First-principles data

hexagonal UPdGe (P-62m) / optB88-vdW+SOC / density of electronic states g(E) within roughly 0.2 eV on either side of the Fermi level 1.763 states/eV per atom / maximum atom-resolved spin moment 1.960 Bohr magnetons / maximum on-site orbital magnetic moment (absolute value) 2.191 Bohr magnetons
tetragonal Ti3NbMoAl3 (P4mm) / HSE12s / density of electronic states g(E) within roughly 0.2 eV on either side of the Fermi level 0.705 states/eV per atom
tetragonal Cu8Pb (I4/mmm) / r²SCAN / density of electronic states g(E) within roughly 0.2 eV on either side of the Fermi level 0.284 states/eV per atom
orthorhombic BaNiSn2 (Cmcm) / HSE / density of electronic states g(E) within roughly 0.2 eV on either side of the Fermi level 0.440 states/eV per atom / arithmetic mean of the Voigt and Reuss shear moduli 33.07 GPa / VRH Young's modulus 83.39 GPa / νH 0.261 / speed of sound (longitudinal, polycrystalline) 3.842 km/s / isotropic aggregate VS 2.186 km/s